Computed values

Formula  Symmetry  Theory  Volume of the unit cell [Å³]  Number of atoms in the cell  Volume per atom [Å³]
PbGe15O32  No. 5  r2SCANh  890.9  96  9.280